r2SCAN predicts that Ag5 Li5 Sr2 (Pmmm) has an unscreened Drude plasma frequency ħω_p of 4.66 eV, a smallest eigenvalue of the unscreened plasma frequency tensor of 4.14 eV, a lowest plasmon frequency of 4.18 eV, a width of the transparency window above the plasmon of 0.06 eV, a quasi-static Q_LSPR (−ε1/ε2) at 633 nm of 2.1 and a solar-weighted absorptance of an optically thick sample of 20 %.
r2SCAN+rVV10 shifted to the HSE06 gap gives Br8 Ca3 Ge1 (R-3m) a photon energy hν at the 1 per micron onset of direct absorption of 4.36 eV, a theoretical absorption onset energy minus bandgap of 0.31 eV, a photon energy hν at the 10 per micron onset of direct absorption of 4.42 eV, a direct contribution to the absorption coefficient at 589 nm of 0.00 per μm and an ideal solar cell efficiency η (thickness L = 0.5 μm, direct absorption) of 0.0 %.
r2SCAN+rVV10 gives Cu1 Rb2 S4 Ta1 (Fddd) (temperature: 300 K) a median heat-carrier speed in the most thermally conductive direction of 1.5 km/s and a median phonon scattering time for heat-carrying modes in the direction of best heat conduction of 4.5 ps.
r2SCAN gives Ba1 H6 Hf1 (P2/c) a heat of formation of -0.48 eV atom⁻¹.